First-principles data

tungsten molybdenum cobalt boride (W2MoCoB3) [Cmcm] / r2SCAN meta-GGA / colour CIELAB (L*) 81 / colour CIELAB (a*) -1 / colour CIELAB (b*) 5 / colour CIELAB (C*) 5
Fe-Co compound Fe2Co [P-1] / r2SCAN+SOC / magnetic anisotropy constant 0.14 MJ/m³ / magnetic anisotropy energy 0.0098 meV per magnetic atom / magnetic anisotropy field 0.14 T / magnetic hardness parameter 0.17 / bound on the energy product 259 kJ/m³ / spin magnetisation 2.47 T [experiment: Fe2Co (phase not stated): saturation magnetisation 2.43 T (298 K, saturation induction, approximate composition)]
Gd-Co-Zn compound Gd2Co3Zn14 [R-3m] / r2SCAN meta-GGA / nearest neighbours (Co–Zn) 2.52 Å / nearest neighbours (Gd–Zn) 2.98 Å
CuAu2GeP2 [Pc] / r2SCAN+rVV10 / calculated band gap 0.0 eV
NiMnAsO6 [P-31c] / r2SCAN+U / states at the Fermi level per eV per atom of its element (Ni 3d) 0.31 / states at the Fermi level per eV per atom of its element (Mn 3d) 0.16 / states at the Fermi level per eV per atom of its element (As 4s) 0.001 / states at the Fermi level per eV per atom of its element (As 4p) 0.005 / states at the Fermi level per eV per atom of its element (O 2p) 0.48
YSb2O4Cl [P4/mmm] / r2SCAN meta-GGA / lowest optical phonon at the zone centre (negative if imaginary) 72.00 cm⁻¹
Nb3SeS3 [P6_3/m] / r2SCAN meta-GGA / field gradient Vzz (S) 1.60 ×10²¹ V/m² / field gradient's asymmetry (S) 0.45 / quadrupole coupling size (S) 2.69 MHz / highest NQR line (S) 1.39 MHz
Y-Pt-Al compound Y2Pt3Al9 [C2/c] / r2SCAN meta-GGA / states at the Fermi level per eV per atom of its element (Y 4d) 0.73 / states at the Fermi level per eV per atom of its element (Pt 5d) 0.16 / states at the Fermi level per eV per atom of its element (Al 3p) 0.13
4H-SiC(0001)/YNi interface / r2SCAN meta-GGA / interface energy 1.07 J/m²
CrMoF6 [R-3], at 600 K / r2SCAN+U / lattice thermal conductivity within one 100 nm grain (a) 3.9 W/(m K) / lattice thermal conductivity within one 100 nm grain (b) 3.9 W/(m K) / lattice thermal conductivity within one 100 nm grain (c) 5.4 W/(m K)
Cr-Mo-Ru compound CrMo3Ru2 [R-3m] / TM (remark: doubtful) / density of states within about 0.2 eV of the Fermi level 0.680 states/eV per atom
VSbO4 [I41md] / r2SCAN meta-GGA / Curie Weiss temperature 139 K
beta-GeSe2, Sb_Ge center, site multiplicity 4, Wyckoff letter e, coordinates 0.16 0.5 0.3 / HSE06 hybrid DFT / emission width at 300 K (electron capture at charge +1) 0.41 eV
magnesium cadmium zinc oxide (Mg6CdZnO8) [P4/mmm], p-type conduction / HSE06+SOC / Seebeck coefficient at 300 K (doping 1e+18 per cm³) 511 μV/K / Seebeck coefficient at 300 K (doping 1e+19 per cm³) 313 μV/K / Seebeck coefficient at 300 K (doping 1e+20 per cm³) 119 μV/K / Seebeck coefficient at 300 K (doping 1e+21 per cm³) 16 μV/K
La-Mg-Ag-Au compound LaMgAg2Au4 [R-3m] / r2SCAN meta-GGA / field gradient Vzz (La) -1.84 ×10²¹ V/m² / field gradient's asymmetry (La) 0.00 / quadrupole coupling size (La) 9.18 MHz / highest NQR line (La) 1.97 MHz / field gradient Vzz (Mg) -0.19 ×10²¹ V/m² / field gradient's asymmetry (Mg) 0.00
cesium beryllium phosphide (CsBe4P3) [P4/mmm], ε = +2% along [100], all other strain components zero / DFT (PBEsol) / calculated smallest direct gap 0.592 eV
Sc2TeS2 [Immm], electrons as charge carriers / HSE06+SOC / Seebeck coefficient at 600 K (doping 1e+18 per cm³) -592 μV/K / Seebeck coefficient at 600 K (doping 1e+19 per cm³) -395 μV/K / Seebeck coefficient at 600 K (doping 1e+20 per cm³) -211 μV/K / Seebeck coefficient at 600 K (doping 1e+21 per cm³) -86 μV/K
silver gold oxide (Ag3Au3O4) [R-3m] / MACE-MPA-0 (machine-learned potential) / elastic constant C44 7.56 GPa / highest zone-centre vibration of the computed cell 487.3 cm⁻¹ / energy of mixing from Ag3O2 and Au3O2 in the R-3m structure -7.403 meV/atom / Poisson's ratio (Hill average) 0.380 / longitudinal speed of sound in a polycrystal 2.561 km/s / transverse speed of sound in a polycrystal 1.127 km/s
Tl2FeCl3F [Immm] / r2SCAN+U+rVV10 shifted to the HSE06 gap / calculated onset above band gap 0.72 eV / onset of direct absorption at 10 per μm 4.46 eV / direct absorption at 589 nm 0.00 per μm / efficiency of an ideal solar cell 0.5 μm thick by direct absorption 1.1 %
monticellite (CaMgSiO4) / r2SCAN meta-GGA / isotropic shear modulus 59.6 GPa / isotropic Young's modulus 152 GPa / isotropic Poisson's ratio 0.273 / elastic constant C11 157 GPa / elastic constant C33 234 GPa / elastic constant C44 64.5 GPa [experiment: shear modulus 55.2 GPa (monticellite (olivine), single crystal, 298 K, isotropic average)]
Ca3OTe2 [C2/c] / r2SCAN+rVV10 / mean Bader charge (Ca) 1.49 e / mean Bader charge (O) -1.50 e / mean Bader charge (Te) -1.49 e
C18H32Cl2CoN12O4 [P-1] / r2SCAN+rVV10 / electron density of states mass 14 m_e / effective density of conduction states at 300 K 1.3e+21 per cm³ / distance to the next conduction band of its spin 1.38 eV / distance to the conduction bottom of the other spin 1.38 eV / hole density of states mass 13 m_e / effective density of valence states at 300 K 1.2e+21 per cm³
Ag-Ga compound Ag8Ga [I4/mmm], Ga_Ag^× center (next to 10 Ag and 2 Ga), Ga-rich environment, 27 atoms per supercell / r2SCAN meta-GGA / formation energy 0.0 eV
cesium titanium telluride (Cs2TiTe3) [Cmcm] / HSE06 hybrid DFT / calculated least direct gap 1.16 eV
AcOBr [P4/nmm] / HSE06 hybrid DFT / electronic permittivity 3.98 / refractive index 1.99 / birefringence 0.036 / reflectance below the gap 0.110 / electronic polarisability 8.39 Å³ per formula unit
monoclinic HfO2 [P21/c], W on Hf's site next to Zr on Hf's site / HSE06 hybrid DFT / net spin moment (charge +2) 0 μB / net spin moment (charge +1) 1 μB / net spin moment (charge 0) 2 μB / net spin moment (charge -1) 1 μB
InB4P3As2 [R3m] / DFT-LDA (remark: doubtful: it includes the strain energy of another functional's geometry) / formation energy 0.0 eV per atom
Aurivillius-phase SrBi2Ta2O9 [Cmc21], Bi on Ta's site / r2SCAN with HSE06 band edges / zero phonon line (hole capture at charge -2) 2.07 eV / relaxation energy (hole capture at charge -2) 0.81 eV / mean phonon energy (hole capture at charge -2) 71 meV / lower bound on the Huang Rhys factor (hole capture at charge -2) 11.4 / classical barrier to nonradiative capture (hole capture at charge -2) 0.50 eV / emission peak if radiative (hole capture at charge -2) 1.27 eV
B1 InN, Ga_In center, 1 in every 16 substituted / DFT (PBEsol) / density of states within about 0.4 eV of the Fermi level 0.181 states/eV per atom
scandium aluminum nitride (ScAl7N8) [Cm], p-type conduction / r2SCAN+SOC / Seebeck coefficient at 900 K (doping 1e+18 per cm³) 847 μV/K / Seebeck coefficient at 900 K (doping 1e+19 per cm³) 649 μV/K / Seebeck coefficient at 900 K (doping 1e+20 per cm³) 451 μV/K / Seebeck coefficient at 900 K (doping 1e+21 per cm³) 253 μV/K
aluminum phosphide (AlP) [P4_2/mnm] / r2SCAN meta-GGA / highest phonon frequency 521 cm-1 / highest longitudinal phonon frequency at gamma 521 cm-1 / mean phonon frequency 302 cm-1 / Debye temperature of the mean phonon frequency 579 K / widest phonon gap 0 cm-1 / zero point energy 56.1 meV/atom [experiment: AlP (F-43m): zone-centre LO phonon 15.03 THz, Debye temperature 687 K (300 K)]
Y-Sc-Pd compound Y2ScPd [P4/mmm] / r2SCAN meta-GGA / states at the Fermi level per eV per atom of its element (Y 4d) 0.78 / states at the Fermi level per eV per atom of its element (Sc 3d) 0.81 / states at the Fermi level per eV per atom of its element (Pd 4d) 0.17